r²SCAN predicts that In2CrO6 (I-42m) has an elastic constant C13 of 113.4 GPa, an elastic constant C33 of 239.0 GPa, an elastic constant C44 of 35.70 GPa, a Poisson's ratio (Hill average) of 0.357, a longitudinal speed of sound in a polycrystal of 6.228 km/s and a transverse speed of sound in a polycrystal of 2.935 km/s.

GGA-PBEsol gives SrIn2Se4 (I422) an elastic constant C13 of 16.44 GPa, an elastic constant C33 of 87.34 GPa, an elastic constant C44 of 16.58 GPa, a Poisson's ratio (Hill average) of 0.260, a longitudinal speed of sound in a polycrystal of 3.210 km/s and a transverse speed of sound in a polycrystal of 1.828 km/s.

GGA-PBEsol gives Zn3Al2Te6 (R3) an elastic constant C13 of 17.38 GPa, an elastic constant C33 of 84.10 GPa, an elastic constant C44 of 17.42 GPa, a Poisson's ratio (Hill average) of 0.263, a longitudinal speed of sound in a polycrystal of 3.471 km/s and a transverse speed of sound in a polycrystal of 1.967 km/s.

GGA-PBEsol predicts that Be2Zn5S4Se3 (R3m) has an elastic constant C13 of 43.66 GPa, an elastic constant C33 of 156.3 GPa, an elastic constant C44 of 30.01 GPa, a Poisson's ratio (Hill average) of 0.298, a longitudinal speed of sound in a polycrystal of 5.270 km/s and a transverse speed of sound in a polycrystal of 2.828 km/s.

GGA-PBEsol gives MgNiGa (I4mm) (in the MgPdGa lattice) an elastic constant C13 of 32.18 GPa, an elastic constant C33 of 75.74 GPa, an elastic constant C44 of 51.67 GPa and a Poisson's ratio (Hill average) of 0.254.

GGA-PBEsol predicts that Y2ScAg (P4mm) has an elastic constant C13 of 48.57 GPa, an elastic constant C33 of 63.29 GPa, an elastic constant C44 of 38.38 GPa, a Drude plasma energy (mean over directions) of 3.230 eV, a Drude plasma energy (in the basal plane) of 3.599 eV and a Drude plasma energy (along c) of 2.324 eV.

GGA-PBEsol predicts that SrAu2Al (R-3m) has an elastic constant C13 of 37.91 GPa, an elastic constant C33 of 77.46 GPa, an elastic constant C44 of 18.80 GPa, a Drude plasma energy (mean over directions) of 6.020 eV, a Drude plasma energy (in the basal plane) of 7.046 eV and a resistivity times mean free path, ρλ (mean over directions) of 12.44 10⁻¹⁶ Ω m².

r²SCAN+rVV10 predicts that V4TiSSe9 (P3m1) (remark: doubtful) has an elastic constant C13 of 16.90 GPa and an elastic constant C33 of 37.09 GPa.

GGA-PBEsol predicts that RbNaMg2P2 (P4mm) has an elastic constant C13 of 15.76 GPa, an elastic constant C33 of 24.07 GPa, an elastic constant C44 of 10.00 GPa and a Poisson's ratio (Hill average) of 0.239.

GGA-PBEsol predicts that Li2AlGaSe4 (I-4) has an elastic constant C13 of 34.57 GPa, an elastic constant C33 of 52.30 GPa, an elastic constant C44 of 26.46 GPa, a Poisson's ratio (Hill average) of 0.310, a longitudinal speed of sound in a polycrystal of 3.999 km/s and a transverse speed of sound in a polycrystal of 2.100 km/s.

GGA-PBEsol gives MgZn2Se3 (I-4m2) an elastic constant C13 of 49.15 GPa, an elastic constant C33 of 79.45 GPa, an elastic constant C44 of 29.58 GPa, a Poisson's ratio (Hill average) of 0.330, a longitudinal speed of sound in a polycrystal of 4.394 km/s and a transverse speed of sound in a polycrystal of 2.212 km/s.

GGA-PBEsol predicts that AgAlTe2 (P-4m2) has an elastic constant C13 of 43.62 GPa, an elastic constant C33 of 68.29 GPa, an elastic constant C44 of 21.43 GPa, a Poisson's ratio (Hill average) of 0.355, a longitudinal speed of sound in a polycrystal of 3.664 km/s and a transverse speed of sound in a polycrystal of 1.738 km/s.

GFN1-xTB (tight binding) gives CdCu2I4 (I-42m) an elastic constant C13 of 13.93 GPa, an elastic constant C33 of 28.99 GPa, an elastic constant C44 of 13.17 GPa, a Poisson's ratio (Hill average) of 0.265, a longitudinal speed of sound in a polycrystal of 2.537 km/s and a transverse speed of sound in a polycrystal of 1.435 km/s.

GGA-PBEsol gives Cu3TaSe3Te (R3m) an elastic constant C13 of 26.96 GPa, an elastic constant C33 of 71.87 GPa, an elastic constant C44 of 29.41 GPa, a Poisson's ratio (Hill average) of 0.237, a longitudinal speed of sound in a polycrystal of 3.302 km/s and a transverse speed of sound in a polycrystal of 1.938 km/s.

GGA-PBEsol predicts that Na6OSe2 (P-3m1) has an elastic constant C13 of 20.54 GPa, an elastic constant C33 of 51.55 GPa, an elastic constant C44 of 22.05 GPa, a Poisson's ratio (Hill average) of 0.236, a longitudinal speed of sound in a polycrystal of 4.436 km/s and a transverse speed of sound in a polycrystal of 2.608 km/s.

r²SCAN predicts that WPt2Al (P4/mmm) has an elastic constant C13 of 204.7 GPa, an elastic constant C33 of 358.9 GPa, an elastic constant C44 of 95.77 GPa, a Poisson's ratio (Hill average) of 0.329, a longitudinal speed of sound in a polycrystal of 4.832 km/s and a transverse speed of sound in a polycrystal of 2.442 km/s.

r²SCAN predicts that Au2Se (P-3m1) has an elastic constant C13 of 105.3 GPa, an elastic constant C33 of 131.3 GPa, an elastic constant C44 of 47.00 GPa, a Poisson's ratio (Hill average) of 0.398, a longitudinal speed of sound in a polycrystal of 3.262 km/s and a transverse speed of sound in a polycrystal of 1.342 km/s.

PBEsol+D3(BJ) gives CsKCaH4 (I4mm) an elastic constant C13 of 7.83 GPa, an elastic constant C33 of 40.71 GPa, an elastic constant C44 of 7.47 GPa, a Poisson's ratio (Hill average) of 0.244, a longitudinal speed of sound in a polycrystal of 3.757 km/s and a transverse speed of sound in a polycrystal of 2.187 km/s.

GGA-PBEsol predicts that Ca2AuMg (P4/mmm) has an elastic constant C13 of 33.49 GPa, an elastic constant C33 of 53.74 GPa, an elastic constant C44 of 29.54 GPa, a Poisson's ratio (Hill average) of 0.297, a longitudinal speed of sound in a polycrystal of 3.569 km/s and a transverse speed of sound in a polycrystal of 1.919 km/s.

GGA-PBEsol gives Sr2RhAl (R3m) an elastic constant C13 of 11.58 GPa, an elastic constant C33 of 29.90 GPa, an elastic constant C44 of 5.04 GPa, a Drude plasma energy (mean over directions) of 3.604 eV, a Drude plasma energy (in the basal plane) of 3.741 eV and a resistivity times mean free path, ρλ (mean over directions) of 18.92 10⁻¹⁶ Ω m².

GGA-PBEsol predicts that In4Ga3AlP8 (P-4m2) has an elastic constant C13 of 57.53 GPa, an elastic constant C33 of 111.6 GPa, an elastic constant C44 of 51.49 GPa, a Poisson's ratio (Hill average) of 0.276, a Vickers hardness (empirical estimate) of 6.002 GPa and a longitudinal speed of sound in a polycrystal of 5.450 km/s.

optB88-vdW gives Li2TlSbBr6 (R-3) an elastic constant C13 of 9.08 GPa, an elastic constant C33 of 19.16 GPa, an elastic constant C44 of 5.91 GPa, a Poisson's ratio (Hill average) of 0.291, a longitudinal speed of sound in a polycrystal of 2.445 km/s and a transverse speed of sound in a polycrystal of 1.328 km/s.

GGA-PBEsol gives Ni3Fe (I4/mmm) (on the lattice of Ni3Al) an elastic constant C13 of 171.1 GPa, an elastic constant C33 of 259.0 GPa, an elastic constant C44 of 146.0 GPa, a largest spin moment on one atom of 2.828 μB, a Poisson's ratio (Hill average) of 0.294 and a longitudinal speed of sound in a polycrystal of 5.956 km/s. In the lab, unstrained Ni3Fe (Cu3Au type (L1_2), Pm-3m) shows an ordered moment of 2.97 μB (for Fe, 298 K, neutron diffraction and magnetization).

GGA-PBEsol gives NaK2AgO2 (I4/mmm) an elastic constant C13 of 11.75 GPa, an elastic constant C33 of 155.7 GPa, an elastic constant C44 of 8.97 GPa, a Poisson's ratio (Hill average) of 0.281, a longitudinal speed of sound in a polycrystal of 4.323 km/s and a transverse speed of sound in a polycrystal of 2.384 km/s.